Calculated properties

Within WC, Rb2BaCd2Se2S2 [Cm, No. 8] (remark: doubtful: it includes the strain energy of another functional's geometry) is found to have a mixing energy relative to Rb2BaCd2Se4 and Rb2BaCd2S4 in the C2/m structure of 2.065 meV per atom.